CsRbCu2S2 (P21/m); r²SCAN+rVV10; incompressibility 21 GPa
beta-vanadyl sulfate (No. 62), (100) slab, top layer O (out of O3S), then O, V, O2S (out of O3S), O, O and O3S; r²SCAN+U; out-of-plane displacement of outer oxygen atoms (positive away from the slab centre) -0.60 angstrom
monoclinic EuI4Yb (No. 10); r²SCAN+rVV10; total magnetic moment per atom 1.17 Bohr magnetons per atom
tetragonal NiO5Pd4 (No. 84); r²SCAN+U, from the elastic constants; compressional wave speed in the polycrystal 5.47 km s⁻¹; vt (polycrystal) 2.35 km s⁻¹; Debye temperature (TD) derived from the elastic tensor 333 K
r-boron monosulfide, substitutional N on the S site, under the most favorable growth conditions for the defect; r²SCAN+rVV10 with HSE06 band edges; E_form (EF at midgap) 1.86 eV
orthorhombic CaF7PbRb (No. 63); HSE06; computed electronic band gap 5.14 eV
tetragonal AgRh4Sn3Sr2 (No. 115); r2SCAN; orbital-resolved DOS at EF for Sr 4d (eV⁻¹ per Sr atom) 0.30; orbital-resolved DOS at EF for Rh 4d (eV⁻¹ per Rh atom) 0.41; orbital-resolved DOS at EF for Ag 4d (eV⁻¹ per Ag atom) 0.089; orbital-resolved DOS at EF for Sn 5s (eV⁻¹ per Sn atom) 0.046; orbital-resolved DOS at EF for Sn 5p (eV⁻¹ per Sn atom) 0.37
Ca2MnAs2 (Cmc21); r2SCAN; B/G ratio 1.66; longitudinal wave velocity 4.87 km s⁻¹; transverse speed of sound 2.81 km s⁻¹; average sound speed v_avg 3.12 km s⁻¹; Debye temperature (ΘD) 320 K; κL,min 0.69 W/m-K
tetragonal Co5Pt4 (No. 139); r2SCAN; D(EF) with spin-orbit interaction 0.63 per eV per atom; spin-orbit-corrected cohesive energy E_coh 4.92 eV per atom
orthorhombic AsMg2Pd5 (No. 55); r2SCAN; ε′(633 nm) -5.7; imaginary part of the dielectric function at 633 nm 22
monoclinic Ba5O6Sr (No. 12), substitutional N on the O site, Wyckoff position 4i (0.26, 0, 0.75); HSE06; (0/−) level relative to the valence band maximum 2.21 eV; (0/−) level's depth below the conduction band minimum 1.27 eV
Sc4Ni2C5 (Pmm2); r2SCAN; principal EFG component Vzz at the Ni site 4.71 ×10²¹ V/m²; quadrupole asymmetry parameter for nickel 0.63; absolute value of the nuclear quadrupole coupling constant of nickel 18.5 MHz; highest NQR transition frequency for Ni 9.81 MHz
LiTaSiO5 (C2/c); r2SCAN; me* 1.30 m₀
K2Co(HPO3)2·2H2O (C2/m); r²SCAN+U; vibrational Helmholtz energy A_vib at 50 K 145 meV per atom; vibrational Helmholtz energy A_vib at 100 K 143 meV per atom; vibrational Helmholtz energy A_vib at 200 K 133 meV per atom; vibrational Helmholtz energy A_vib at 298 K 118 meV per atom; vibrational Helmholtz energy A_vib at 600 K 44 meV per atom; vibrational Helmholtz energy A_vib at 1000 K -101 meV per atom
CsCu2BiCl6 (R-3); r2SCAN; lattice parameter along the a axis 6.877 angstrom; cell length c 24.37 angstrom; density 3.402 g cm⁻³; average nearest-neighbor distance 2.399 angstrom; min. Cu–1NN distance 2.221 angstrom; longest Cu bond length in the first coordination shell 2.221 angstrom
AlB2-type ScZn2; HSE12s; computed electronic band gap 0.00 eV